Calculated properties

| Compound | Symmetry | System | Functional | Remark | Result |
|---|---|---|---|---|---|
| pyrite-type CdS2 | Pa-3 | Cl atom occupying a S lattice site (Cl(S)) | r2SCAN with HSE06 band edges | further charges may be stable | zero phonon line (electron capture at charge 0) 1.61 eV; relaxation energy (electron capture at charge 0) 0.63 eV; mean phonon energy (electron capture at charge 0) 26 meV; lower bound on the Huang Rhys factor (electron capture at charge 0) 24.0; classical barrier to nonradiative capture (electron capture at charge 0) 0.39 eV; emission peak if radiative (electron capture at charge 0) 0.99 eV |
| marcasite-type iron diselenide | Pnnm | N atom occupying a Se lattice site (N(Se)) | r2SCAN with HSE06 band edges | further charges may be stable | zero phonon line (hole capture at charge -1) 0.94 eV; relaxation energy (hole capture at charge -1) 0.26 eV; mean phonon energy (hole capture at charge -1) 22 meV; lower bound on the Huang Rhys factor (hole capture at charge -1) 11.7; classical barrier to nonradiative capture (hole capture at charge -1) 0.44 eV; emission peak if radiative (hole capture at charge -1) 0.68 eV |
| RbGe3As3 | Pnma | As-site vacancy (V(As)), Wyckoff site 4c, atomic coordinates 0.12, 0.25, 0.42 | r2SCAN+rVV10 with HSE06 band edges | further charges may be stable | zero phonon line (electron capture at charge +1) 0.73 eV; relaxation energy (electron capture at charge +1) 0.28 eV; mean phonon energy (electron capture at charge +1) 12 meV; lower bound on the Huang Rhys factor (electron capture at charge +1) 24.0; classical barrier to nonradiative capture (electron capture at charge +1) 0.19 eV; emission peak if radiative (electron capture at charge +1) 0.46 eV |
| ordered MgSn0.5Si0.5P2 | I-4 | Mg-site vacancy (V(Mg)), Wyckoff site 2c, atomic coordinates 0, 0.5, 0.25 | r2SCAN with HSE06 band edges | further charges may be stable | zero phonon line (electron capture at charge -1) 1.18 eV; relaxation energy (electron capture at charge -1) 0.19 eV; mean phonon energy (electron capture at charge -1) 35 meV; lower bound on the Huang Rhys factor (electron capture at charge -1) 5.3; classical barrier to nonradiative capture (electron capture at charge -1) 1.32 eV; emission peak if radiative (electron capture at charge -1) 0.99 eV |